Calculated properties

- SnF2 (#15): rev-vdW-DF2 cell volume 213.6 Å³, number of atoms in the cell 12, volume per atom 17.80 Å³
- CrMoN2 (#164): DFT-PBE (remark: doubtful) unit cell volume 36.51 Å³, number of atoms in the cell 4, volume per atom 9.128 Å³
- GaAl4Sb5 (#44): r²SCAN+D4 volume of the unit cell 580.6 Å³, number of formula units Z 2, volume per atom 29.03 Å³
- Ti4O (Pm-3m): DFT-PBEsol unit cell volume 69.35 Å³, number of formula units Z 1, volume per atom 13.87 Å³
- zinc-blende SnC (F-43m): SevenNet-0 (machine-learned potential) cell volume (8 atoms) 131.5 Å³, volume per atom 16.44 Å³
- Zr3Rh2Pt (#123): r²SCAN+SOC volume of the conventional unit cell (Z = 1) 108.0 Å³
- B1 TiC: PBE+D3 unit cell volume 79.04 Å³, number of formula units Z 4
- Mn2N (#194): vdW-DF cell volume V 54.85 Å³, number of atoms in the cell 6, volume per atom 9.141 Å³
- ordered CuS0.5Se0.5 (#99): DFT (LDA) unit cell volume 66.39 Å³, number of atoms in the cell 4
- HgBe3S3Se (#160): DFT-HSE06 cell volume V (hexagonal axes, Z = 3) 420.0 Å³, volume per atom 17.50 Å³
- Cd2BeSeTe2 (#156): PET-OMat-S+D3(BJ) (machine-learned potential) unit cell volume 168.5 Å³, number of formula units Z 1
- Ti4GaAs (#124): DFT-r2SCAN unit-cell volume 193.9 Å³, number of atoms in the cell 12
- Sr2CdPBi (#123): TM unit-cell volume (5 atoms) 162.8 Å³
- hcp Dy: DFT-PBE volume of the conventional unit cell 63.88 Å³, number of atoms in the cell 2, volume per atom 31.94 Å³
- NaCl-type ZnSe: DFT-PBEsol conventional cell volume 146.4 Å³, number of atoms in the cell 8, volume per atom 18.30 Å³
- RuCo2Ir2ZnGa2 (P4mm): DFT-PBEsol unit cell volume 103.0 Å³, number of atoms in the cell 8, volume per atom 12.88 Å³